Simulation summary

DFT (r2SCAN) predicts that Cs4Sb2O5 (Cm, no. 8) has a volume of the conventional unit cell of 601.7 Å³ and a number of formula units Z of 2.
DFT (PBEsol) gives SrY3Si4 (Pmmn, no. 59) a volume of the conventional unit cell of 357.0 Å³ and a number of atoms in the cell of 16.
DFT (r2SCAN) predicts that LiSi2N3 (Cc) has a volume of the conventional unit cell of 227.0 Å³, a number of atoms in the cell of 24 and a volume per atom of 9.460 Å³.
MACE-MPA-0 (machine-learned potential) gives Ga2AsBr (Pmn21, no. 31) (remark: doubtful: it relaxed to a cell whose proportions differ from the given one's by over 8%) a volume of the conventional unit cell of 245.9 Å³ and a number of atoms in the cell of 8.
DFT (r2SCAN) gives Ag5CdPb2 (Pmm2) a volume of the conventional unit cell (8 atoms) of 166.8 Å³.
DFT (r2SCAN) gives YCu2Al9 (I41/amd) a volume of the conventional unit cell (48 atoms) of 785.8 Å³.
MACE-MPA-0 (machine-learned potential) predicts that CSi2 (P-3m1, no. 164) has a volume of the conventional unit cell of 76.10 Å³ and a number of formula units Z of 2.
DFT (r2SCAN) predicts that AuBiS2 (P-6m2, no. 187) has a volume of the conventional unit cell of 111.6 Å³, a number of atoms in the cell of 4 and a volume per atom of 27.89 Å³.
BEEF-vdW gives TlHfS2Cl (P21/m, no. 11) a volume of the conventional unit cell of 277.9 Å³, a number of formula units Z of 2 and a volume per atom of 27.79 Å³.
DFT (PBEsol) predicts that Ga5PAs3Sb (R3m) has a volume of the conventional unit cell (hexagonal axes) of 698.4 Å³ and a number of formula units Z of 3.
DFT (r2SCAN) gives Zn6Te5Se (Cm, no. 8) a volume of the conventional unit cell of 661.8 Å³ and a number of formula units Z of 2.
r2SCAN+U gives LuMnFeO4 (R3m) a volume of the conventional unit cell (hexagonal axes) of 263.8 Å³ and a number of atoms in the cell of 21.
r2SCAN+rVV10 gives RbScTe2 (P63/mmc, no. 194) a volume of the conventional unit cell of 270.2 Å³ and a number of atoms in the cell of 8.
BLYP predicts that La5CSe4 (I4, no. 79) has a volume of the conventional unit cell (20 atoms) of 581.8 Å³ and a volume per atom of 29.09 Å³.
PBE+D3(BJ) gives SbTaBi2Cl2 (P-6m2, no. 187) a volume of the conventional unit cell of 143.4 Å³ and a number of atoms in the cell of 6.
DFT-LDA predicts that Cu2ZnGeTe4 (I-4) has a volume of the conventional unit cell of 420.0 Å³ and a number of atoms in the cell of 16.